ScAl$_3$C$_3$ (P6$_3$/mmc, hexagonal)
functional: r2SCAN, with the LDA for the positron
positron bulk lifetime τ$_b$: 143 ps